First-principles data

According to r2SCAN, ScNi₄Si₃ (space group #123) has a cell volume V of 104.6 Å³ and a number of formula units Z of 1.